Simulation summary

Compound, Symmetry, Functional, Result
Ag2MnV3Se2S6, R3m, r²SCAN+rVV10, "unit cell volume (hexagonal axes, Z = 3) 804.7 Å³"
TiIrZn2, F-43m, r2SCAN meta-GGA, cell volume V (Z = 4) 228.2 Å³
CdZrIrNi, F-43m, rSCAN, unit cell volume 260.3 Å³; number of formula units Z 4
Y2In3, Fdd2, r2SCAN meta-GGA, unit cell volume 1047 Å³; number of atoms in the cell 40
Ti2BiO, I4/mmm, r2SCAN meta-GGA, conventional cell volume (32 atoms) 648.3 Å³
YAlSbAsO8, I-4m2, MACE-MPA-0 (machine-learned potential), conventional cell volume 303.7 Å³; number of atoms in the cell 24
CuNiGe3O8, Cm, DFT (PBEsol), volume of the conventional unit cell 267.0 Å³; number of atoms in the cell 26; volume per atom 10.27 Å³
CsScO2, P63/mmc, r²SCAN+rVV10, conventional cell volume (Z = 2) 127.4 Å³
In2AsP, Pna21, r2SCAN meta-GGA, unit cell volume (16 atoms) 432.6 Å³
ZrIr2SiGe, I4mm, PET-OMat-S (machine-learned potential), unit cell volume 492.1 Å³; number of atoms in the cell 30
VMoC, I41md, r2SCAN meta-GGA, unit cell volume 141.6 Å³; number of formula units Z 4
CsGa3, I-4m2, DFT (PBE), unit cell volume (Z = 6) 653.8 Å³
TaNbC2, P-6, MACE-MPA-0 (machine-learned potential), cell volume V 150.1 Å³; number of atoms in the cell 12
Sc4BS3, Cmmm, r2SCAN meta-GGA, volume of the conventional unit cell 274.9 Å³; number of formula units Z 2; volume per atom 17.18 Å³
MnReAl, I4mm, MACE-MPA-0 (machine-learned potential), cell volume 77.74 Å³; number of formula units Z 2
K3SeO4H, P-43m, SG4, unit-cell volume 176.9 Å³; number of atoms in the cell 9
Zn3CdS4, P-43m, MACE-MPA-0 (machine-learned potential), cell volume V 172.8 Å³; number of formula units Z 1
RaBa3Ta2O9, P321, r2SCAN meta-GGA, unit-cell volume 254.1 Å³; number of atoms in the cell 15
CsCl, Pm-3m, PBE+D4, unit-cell volume 71.48 Å³; number of atoms in the cell 2
TaNiOs2, Pnma, r2SCAN meta-GGA, cell volume V (16 atoms) 224.2 Å³
RhPI2, P3m1, DFT-LDA, unit cell volume (4 atoms) 97.17 Å³
ZrPdSi2, Pmn21, DFT (PBE), unit cell volume 127.2 Å³; number of atoms in the cell 8; volume per atom 15.90 Å³
Cu2ZnSiTeSe3, Cm, r2SCAN meta-GGA, unit cell volume (16 atoms) 358.2 Å³; volume per atom 22.39 Å³
CuSnO2, P4/nmm, rev-vdW-DF2, unit-cell volume 117.3 Å³; number of formula units Z 2
V2Fe3Co, P63/mmc, MACE-MPA-0 (machine-learned potential), unit-cell volume (12 atoms) 143.5 Å³; volume per atom 11.96 Å³
PbFe7(SO4)8(OH)7·H2O, P1, r²SCAN+U+rVV10, cell volume (65 atoms) 691.6 Å³
Na3Hg2In3Te8, P-4, r²SCAN+SOC, volume of the conventional unit cell (Z = 1) 600.9 Å³
TaPbSe2, P-6m2, PET-MAD-S 1.6 (machine-learned potential), cell volume 99.23 Å³; number of atoms in the cell 4
Sn2Pb2STe2Se, Pm, rVV10, conventional cell volume 256.8 Å³; number of formula units Z 1
Pt8Te, I4/mmm, r2SCAN meta-GGA, unit cell volume (18 atoms) 287.6 Å³
TaNbBi2, C2, PET-OMat-S+D3(BJ) (machine-learned potential), unit-cell volume 539.5 Å³; number of formula units Z 6; volume per atom 22.48 Å³
LiMg2, P-6m2, DFT-LDA, unit cell volume 122.6 Å³; number of atoms in the cell 6